DFT results

When monoclinic Ga2Ca3As4 [C2/c] is calculated with HSE06, the unit cell volume is 879.5 Å³ and the number of atoms in the cell is 36.

When trigonal Ga2Ni2MgLa [P-3m1] is calculated with r2SCAN+rVV10, the unit cell volume (6 atoms) is 106.8 Å³ and the volume per atom is 17.80 Å³.

We ran MACE-MPA-0+D3(BJ) (machine-learned potential) on monoclinic InAlGaN3 [Cc] and found that its unit cell volume (Z = 4) is 294.1 Å³.

When tetragonal Li2ScSb [P4/mmm] is calculated with PET-OMAD-S (machine-learned potential), the unit cell volume is 78.30 Å³ and the number of atoms in the cell is 4.

When rhombohedral In3Te2 [R-3m] is calculated with r2SCAN+rVV10, the unit cell volume (hexagonal axes, Z = 3) is 512.1 Å³.

We ran OFR2 on Mn3Ni [Pm-3m] and found that its unit cell volume is 43.80 Å³ and its number of atoms in the cell is 4.

When orthorhombic GaIn3N2As2 [Cmm2] is calculated with PET-OMat-S (machine-learned potential), the unit cell volume is 332.5 Å³, the number of formula units Z is 2 and the volume per atom is 20.78 Å³.

We ran r2SCAN on tetragonal CuYOSe [P4/nmm] and found that its unit cell volume (Z = 2) is 131.0 Å³.

When rhombohedral SnMnS3 [R3] is calculated with PBE, the unit cell volume (hexagonal axes, Z = 6) is 633.1 Å³.

When tetragonal AuSr2Sb [P4/mmm] is calculated with PET-OMat-S (machine-learned potential), the unit cell volume is 124.6 Å³ and the number of formula units Z is 1.

When hexagonal AuLaGe [P63mc] is calculated with r2SCAN+D3(BJ)-ATM, the unit cell volume (Z = 2) is 141.7 Å³ and the volume per atom is 23.61 Å³.

We ran MACE-MPA-0+D3(BJ) (machine-learned potential) on trigonal ZrMo2O8 (zirconium(IV) molybdate) [P-3m1] and found that its unit cell volume is 191.0 Å³, its number of atoms in the cell is 11 and its volume per atom is 17.37 Å³.

We ran r2SCAN on orthorhombic UAs2 (uranium diarsenide) [Pnma] and found that its unit cell volume is 266.0 Å³, its number of atoms in the cell is 12 and its volume per atom is 22.17 Å³.

We ran r2SCAN+U on monoclinic Ba2VO(PO4)2·H2O [Cm] and found that its unit cell volume is 437.9 Å³ and its number of atoms in the cell is 34.

We ran PET-OMAD-S (machine-learned potential) on trigonal Be2Sn2SSe3 [P3m1] and found that its unit cell volume (8 atoms) is 186.8 Å³.

We ran MACE-MPA-0 (machine-learned potential) on trigonal HfPbCSn [P3m1] and found that its unit cell volume (Z = 2) is 175.9 Å³ and its volume per atom is 21.98 Å³.